Calculated properties

r²SCAN+SOC predicts that ZnSiAsP (Cc) has a thermopower S (undoped, T = 900 K) of -98 μV/K.

r²SCAN predicts that Ba4Ta2WO12 (R3m) (at 300 K) has a median mean free path Λ of thermal energy carriers of 16 nm, a median vg (heat carriers) of 2.5 km s⁻¹ and a τ_median of heat-conducting phonons of 6.7 ps.

PBEsol gives Cu2ZnGeS4 (CZGS) (Ama2, #40) an electron effective mass of 0.11 mₑ.

r²SCAN+rVV10 shifted to the HSE06 gap gives Cu4Ge3SiO12 (Pmm2, #25) a refractive index at 589 nm for light polarized along a of 1.97, a refractive index n along [010] at λ = 589 nm of 1.81 and a refractive index at 589 nm for light polarized along c of 1.86.

r²SCAN gives Mg2Pd3Pt3 (Pmmm, #47) an interband part of Im ε(ω) at a photon energy of 3 eV of 11 and an interband part of Im ε(ω) at a photon energy of 5 eV of 5.0.

r²SCAN predicts that Sc4AuZnGa2 (R-3m, #166) has an unscreened Drude plasma energy of 3.35 eV, a minimum Drude plasma frequency over polarization directions of 3.15 eV, a lowest volume plasmon energy Ep of 13.50 eV, an αs (opaque sample) of 47 %, a T_lum (film thickness 10 nm) of 27 % and a spectral extent of optical hyperbolicity of 0.00 eV.

r²SCAN gives Ti4AsInN2 (P-6m2) (on the lattice of Ti4AuInN2) an electronic DOS in a window of about ±0.2 eV centered on the Fermi energy of 0.585 states/eV per atom.

r²SCAN predicts that the (112) surface plane of Zr2Ir2SnTe (P-4m2, #115) has a CH4 adsorption energy ΔE_ads in the molecular state from r2SCAN of -0.31 eV.

r²SCAN predicts that YNi4Au (F-43m) has an average volume per atom of 14 Å^3/atom.

r²SCAN+rVV10 gives La2MgS4 (Pnma) an average QTAIM atomic volume of La of 21.7 Å3, an average QTAIM atomic volume of Mg of 6.4 Å3 and an average QTAIM atomic volume of S of 36.6 Å3.

PET-OMat-S (machine-learned potential) gives Ta2NbRu2Cu (P4mm, #99) (remark: doubtful: it relaxed to a cell whose proportions differ from the given one's by over 8%) a wavenumber of the lowest-lying optical phonon at the Brillouin zone centre (negative if imaginary) of 77.62 cm^-1.

r²SCAN+rVV10 predicts that C34H28O2 (P-1, #2) has a m* of holes at 13° from the c-axis of 17 mₑ and an effective mass of holes at an angle of 19° to [1−1−1] of 24 mₑ.